First-principles data

BaSrTi₂O₆ in P4/mmm, no. 123 by DFT (PBE) -> E_form -3.14 eV/atom
Cu₈P in I4/mmm, no. 139 by r2SCAN meta-GGA -> volumetric mass density 8.60 g/cm^3, energy above the lowest-energy combination of other phases 46 meV per atom, E_coh per atom 3.83 eV/atom, Fermi-level density of states 0.31 per eV per atom